Compound & Symmetry & Functional & Result \\
\hline
Cs2Pd(SO4)2 & P-1 & r2SCAN+SOC & valence spin splitting 0.00 meV; valence spin splitting coefficient α 0.00 eV Å; conduction spin splitting 0.00 meV; conduction spin splitting coefficient α 0.00 eV Å \\
LiH2PO3 & Pna21 & r2SCAN+SOC & valence spin splitting 0.00 meV; conduction spin splitting 0.00 meV \\
Rb2KNaCl4 & Imma & r2SCAN+SOC & valence spin splitting 0.00 meV; valence spin splitting coefficient α 0.00 eV Å; conduction spin splitting 0.00 meV; conduction spin splitting coefficient α 0.00 eV Å \\
Cu2TiS3 & C2/m & r2SCAN+SOC & valence spin splitting 0.00 meV; valence spin splitting coefficient α 0.00 eV Å; conduction spin splitting 0.00 meV; conduction spin splitting coefficient α 0.00 eV Å \\
AuCs₂CuH₆ & No. 139 & r2SCAN+SOC & valence spin splitting 0.00 meV; valence spin splitting coefficient α 0.00 eV Å; conduction spin splitting 0.00 meV; conduction spin splitting coefficient α 0.00 eV Å \\
C₁₂H₁₁NO₂S & No. 2 & r2SCAN+SOC & valence spin splitting 0.00 meV; valence spin splitting coefficient α 0.00 eV Å; conduction spin splitting 0.00 meV; conduction spin splitting coefficient α 0.00 eV Å \\
H₂Rb₄S & No. 141 & r2SCAN+SOC & valence spin splitting 0.00 meV; valence spin splitting coefficient α 0.00 eV Å; conduction spin splitting 0.00 meV; conduction spin splitting coefficient α 0.00 eV Å \\
F₅GaPb & No. 15 & r2SCAN+SOC & valence spin splitting 0.00 meV; valence spin splitting coefficient α 0.00 eV Å; conduction spin splitting 0.00 meV; conduction spin splitting coefficient α 0.00 eV Å \\
argyrodite Cu₇PSe₆ & No. 198 & r2SCAN+SOC & valence spin splitting 6 meV; conduction spin splitting 0.00 meV \\
C₁₃H₁₃FN₂O₃ & No. 2 & r2SCAN+SOC & valence spin splitting 0.00 meV; valence spin splitting coefficient α 0.00 eV Å; conduction spin splitting 0.00 meV; conduction spin splitting coefficient α 0.00 eV Å \\
F₁₂Sb₂Xe & No. 4 & r2SCAN+SOC & valence spin splitting 21 meV; conduction spin splitting 0.00 meV \\
AlKS₄Si & No. 82 & r2SCAN+SOC & valence spin splitting 0.00 meV; conduction spin splitting 6 meV \\
TiSn9O20 & C2/m & r2SCAN+SOC & valence spin splitting 0.00 meV; valence spin splitting coefficient α 0.00 eV Å; conduction spin splitting 0.00 meV; conduction spin splitting coefficient α 0.00 eV Å \\
YAuO3 & P21/m & r2SCAN+SOC & valence spin splitting 0.00 meV; valence spin splitting coefficient α 0.00 eV Å; conduction spin splitting 0.00 meV; conduction spin splitting coefficient α 0.00 eV Å \\
platinum dioxide (PtO₂) & No. 166 & r2SCAN+SOC & valence spin splitting 0.00 meV; valence spin splitting coefficient α 0.00 eV Å; conduction spin splitting 0.00 meV; conduction spin splitting coefficient α 0.00 eV Å \\
AlBa₂H₇ & No. 15 & r2SCAN+SOC & valence spin splitting 0.00 meV; valence spin splitting coefficient α 0.00 eV Å; conduction spin splitting 0.00 meV; conduction spin splitting coefficient α 0.00 eV Å \\
CsKS₃V & No. 12 & r2SCAN+SOC & valence spin splitting 0.00 meV; valence spin splitting coefficient α 0.00 eV Å; conduction spin splitting 0.00 meV; conduction spin splitting coefficient α 0.00 eV Å \\
C₁₆H₁₆N₂O & No. 2 & r2SCAN+SOC & valence spin splitting 0.00 meV; valence spin splitting coefficient α 0.00 eV Å; conduction spin splitting 0.00 meV; conduction spin splitting coefficient α 0.00 eV Å \\
AcCl₆Cs₂Li & No. 225 & r2SCAN+SOC & valence spin splitting 0.00 meV; valence spin splitting coefficient α 0.00 eV Å; conduction spin splitting 0.00 meV; conduction spin splitting coefficient α 0.00 eV Å \\
Br₃ClTh & No. 12 & r2SCAN+SOC & valence spin splitting 0.00 meV; valence spin splitting coefficient α 0.00 eV Å; conduction spin splitting 0.00 meV; conduction spin splitting coefficient α 0.00 eV Å \\
C₁₈H₁₇NO₃S & No. 2 & r2SCAN+SOC & valence spin splitting 0.00 meV; valence spin splitting coefficient α 0.00 eV Å; conduction spin splitting 0.00 meV; conduction spin splitting coefficient α 0.00 eV Å \\
PaRbS₄Sn & No. 74 & r2SCAN+SOC & valence spin splitting 0.00 meV; valence spin splitting coefficient α 0.00 eV Å; conduction spin splitting 0.00 meV; conduction spin splitting coefficient α 0.00 eV Å \\
K₂NaV₅O₁₄·5H₂O & No. 2 & r2SCAN+SOC & valence spin splitting 0.00 meV; valence spin splitting coefficient α 0.00 eV Å; conduction spin splitting 0.00 meV; conduction spin splitting coefficient α 0.00 eV Å \\
BaYF5 & C2/c & r2SCAN+SOC & valence spin splitting 0.00 meV; valence spin splitting coefficient α 0.00 eV Å; conduction spin splitting 0.00 meV; conduction spin splitting coefficient α 0.00 eV Å \\
AsMg₂Na₂P & No. 99 & r2SCAN+SOC & valence spin splitting 0.00 meV; conduction spin splitting 0.00 meV; conduction spin splitting coefficient α 0.05 eV Å \\
BaF₈Na₂Th & No. 5 & r2SCAN+SOC & valence spin splitting 25 meV; valence spin splitting coefficient α 0.14 eV Å; conduction spin splitting 0.00 meV; conduction spin splitting coefficient α 0.09 eV Å \\
Rb2CaHg2Se4 & C2/m & r2SCAN+SOC & valence spin splitting 0.00 meV; valence spin splitting coefficient α 0.00 eV Å; conduction spin splitting 0.00 meV; conduction spin splitting coefficient α 0.00 eV Å \\
GaKO₁₂P₄ & No. 12 & r2SCAN+SOC & valence spin splitting 0.00 meV; valence spin splitting coefficient α 0.00 eV Å; conduction spin splitting 0.00 meV; conduction spin splitting coefficient α 0.00 eV Å \\
AgBiF₄ & No. 109 & r2SCAN+SOC & valence spin splitting 20 meV; conduction spin splitting 830 meV \\
Sr2MgP2 & Ibam & r2SCAN+SOC & valence spin splitting 0.00 meV; valence spin splitting coefficient α 0.00 eV Å; conduction spin splitting 0.00 meV; conduction spin splitting coefficient α 0.00 eV Å \\
K₂S₂SeSi & No. 12 & r2SCAN+SOC & valence spin splitting 0.00 meV; valence spin splitting coefficient α 0.00 eV Å; conduction spin splitting 0.00 meV; conduction spin splitting coefficient α 0.00 eV Å \\
C₂H₂KN₉ & No. 14 & r2SCAN+SOC & valence spin splitting 0.00 meV; valence spin splitting coefficient α 0.00 eV Å; conduction spin splitting 0.00 meV; conduction spin splitting coefficient α 0.00 eV Å \\